Simulation summary

compound; space group; case; functional; result
Pt3RuLa6; P21/c; -; DFT-r2SCAN; V/N 30 Å³/atom
ZnAuAg6; Amm2; -; DFT-r2SCAN; electronic DOS at the Fermi energy 0.28 per eV per atom
LaSc3Zn2; P4/mmm; -; DFT-r2SCAN; maximum sphere-projected spin moment 0.32 μ_B
NiMn4Ta5; P4/mmm; -; DFT-r2SCAN; Ni-site μ_spin magnitude (incl. SOC) 0.55 μ_B
AgIn3Te4; P-4m2; -; r2SCAN+rVV10; "convex hull distance ΔE_hull 134 meV atom⁻¹; cohesive energy E_c 2.89 eV per atom; mass density 5.36 g/cm^3; spin-orbit-corrected formation energy per atom -0.242 eV per atom"
Rb2LiVO4; Cmc21; -; r2SCAN shifted to the HSE06 gap; "n_a(589 nm) 1.77; refractive index n_b at 589 nm 1.76; real part of the refractive index for E ∥ c at 589 nm 1.78"
PdAgCaF6; C2/c; -; DFT-r2SCAN; "convex hull distance ΔE_hull 83 meV atom⁻¹; cohesive energy E_c 3.88 eV per atom; mass density 4.51 g/cm^3"
Cr2In3Br9; P3m1; -; r2SCAN+U+rVV10; "avg. Bader vol. (In) 31.3 Å³; avg. Bader vol. (Cr) 9.9 Å³; avg. Bader vol. (Br) 32.8 Å³"
NbCr4Sn; F-43m; -; DFT-r2SCAN; formation energy per atom 0.2 eV per atom
Al4Pd5Zr; P4/mmm; -; DFT-r2SCAN; "perceptual lightness L* 80; CIELAB a* 1; b* coordinate in CIELAB colour space 30; CIELAB chroma C* 30"
BaSr4Au; C2/c; -; DFT-r2SCAN; "normalized volume derivative of the magnetic moment, (V/M)(dM/dV) -0.36; B 13.8 GPa"
AlWO4; P21/c; (001) face, 10.0 Å film; DFT-HSE06; surface ionization potential (IP) 4.5 eV